Calculated properties

GAM predicts that wurtzite GaP [P63mc] has a cell volume V of 83.73 Å³, a number of formula units Z of 2 and a volume per atom of 20.93 Å³. PBEsol+D3(BJ) predicts that cubic Cu3N has a cell volume (4 atoms) of 52.11 Å³. rev-vdW-DF2 gives Hf5SnN8 [F-43m] a volume of the unit cell (Z = 4) of 740.0 Å³ and a volume per atom of 13.22 Å³. r2SCAN0 predicts that AlCsF4 [P4/mmm] has a unit cell volume (Z = 1) of 88.38 Å³. HSE06 hybrid DFT gives Cr3Ti2TaP3 [Amm2] a volume of the unit cell (Z = 2) of 226.5 Å³ and a volume per atom of 12.59 Å³. MACE-MPA-0 (machine-learned potential) gives AlCr2C MAX phase [P6_3/mmc] a unit cell volume (8 atoms) of 88.64 Å³. r2SCAN+rVV10 gives Sn4Cu4Sc3Na2 [R-3m] a volume of the conventional unit cell (hexagonal axes, Z = 3) of 790.5 Å³. r2SCAN+D3(BJ) gives TiNb2Mo3 [Amm2] a cell volume V of 194.3 Å³ and a number of formula units Z of 2. r2SCAN meta-GGA predicts that In2Mo2C [P6_3/mmc] has a volume of the conventional unit cell (10 atoms) of 165.9 Å³. r2SCAN+rVV10 predicts that CrMgCuTe3 [P3m1] has a unit cell volume of 1724 Å³, a number of formula units Z of 12 and a volume per atom of 23.95 Å³. MACE-MPA-0 (machine-learned potential) predicts that Zn5SSe4 [I4/mmm] has a unit cell volume of 375.0 Å³ and a number of formula units Z of 2. DFT (PBEsol) predicts that YCa2AgSe4 [P4/mmm] has a volume of the conventional unit cell (8 atoms) of 191.0 Å³. r2SCAN+rVV10 gives BPBr6 [Pnma] a volume of the unit cell of 930.9 Å³ and a number of atoms in the cell of 32. r2SCAN meta-GGA gives Sn2RuLa3 [Pnma] a unit cell volume (24 atoms) of 725.5 Å³ and a volume per atom of 30.23 Å³. r2SCAN meta-GGA predicts that LuScTa2O8 [C2] has a volume of the unit cell (24 atoms) of 273.9 Å³. r2SCAN meta-GGA gives Ir3Fe13 [P4/mmm] a unit-cell volume (Z = 1) of 199.3 Å³ and a volume per atom of 12.46 Å³. DFT (PBEsol) predicts that AlSr3N3 [P6_3/m] has a conventional cell volume (14 atoms) of 263.5 Å³. DFT (PBE) predicts that FeYLu2 [Pnma] has a unit cell volume (Z = 4) of 386.6 Å³ and a volume per atom of 24.16 Å³. HSE06 hybrid DFT predicts that Al3InSb4 [P3m1] has a volume of the unit cell of 245.5 Å³ and a number of formula units Z of 1. r2SCAN+rVV10 predicts that C8H12Br4CuN6 [P21/c] has a unit cell volume of 712.4 Å³ and a number of atoms in the cell of 62. DFT-LDA predicts that GaAlN2 [C2/m] has a cell volume V of 165.4 Å³, a number of atoms in the cell of 16 and a volume per atom of 10.34 Å³. r2SCAN+D3(BJ)-ATM gives In2Zn2O5 [R3m] a volume of the unit cell (hexagonal axes) of 346.0 Å³, a number of formula units Z of 3 and a volume per atom of 12.82 Å³. r2SCAN meta-GGA gives WReO6 [Pmma] a volume of the unit cell (Z = 2) of 214.5 Å³. r2SCAN meta-GGA gives Na2HgCdF8 [P-1] a volume of the unit cell of 160.6 Å³ and a number of formula units Z of 1.